First-principles data

At the r²SCAN+rVV10 level, tetragonal intermetallic RhBi<sub>4</sub> (P4/nbm, #125) shows a resistivity × MFP, worst axis of 18.0 ×10⁻¹⁶ Ω m². According to r²SCAN with HSE06 band edges, interstitial H in RbTiO(PO4) (Pna21) (in the growth that favours it most) has a defect formation enthalpy with the Fermi energy at midgap of 0.16 eV. According to r²SCAN+SOC, Ag2ZnGeS4 (Pmn21) has a hole conductivity effective mass (directional harmonic mean) of 0.595 mₑ. According to r²SCAN, Y2Ni2In (Cmmm) has a one-dimensional rms displacement of Y atoms at 298 K of 0.086 Å, a one-dimensional rms displacement of Ni atoms at 298 K of 0.095 Å and a one-dimensional rms displacement of In atoms at 298 K of 0.098 Å. According to r²SCAN, hexagonal iron tetraboride (P6<sub>3</sub>/mmc, #194) (remark: metallic, and in good metals electrons carry most of the heat) has a B/G of 1.20, a P-wave velocity V<sub>P</sub> of 10.7 km/s, a shear sound velocity of 6.71 km/s, a mean sound velocity v<sub>m</sub> of 7.39 km/s, a Debye temperature of 1142 K and a minimum lattice thermal conductivity of 3.6 W/mK. At the r²SCAN level, tetragonal intermetallic MoAgNi<sub>2</sub> (I-4m2, #119) shows a density of 10.10 g/cc, a mean NN distance of 2.569 Å, an a of 3.633 Å, a c-axis length of 8.001 Å and an Ag-site bond length averaged over the 12 nearest neighbours of 2.658 Å. According to r²SCAN, trigonal CaHfP<sub>2</sub>O<sub>8</sub> (P-3m1, #164) has an electron DOS effective mass of 0.71 mₑ, a conduction-band effective DOS at 300 K of 1.5e+19 cm⁻³, an energy separation to the next conduction band of 0.88 eV, a hole eff. mass of 8.6 mₑ, a m*<sub>DOS</sub>,h of 8.3 mₑ and a N<sub>V</sub> (300 K) of 6e+20 cm⁻³. According to r²SCAN, Ca5As4P4 (C2/m) has a single-crystal elastic constant C44 of 39.6 GPa, a single-crystal elastic constant C55 of 42.3 GPa, a single-crystal elastic constant C66 of 37.6 GPa, a single-crystal elastic constant C15 of -6.9 GPa, a single-crystal elastic constant C25 of 10.5 GPa and a single-crystal elastic constant C35 of 0.4 GPa.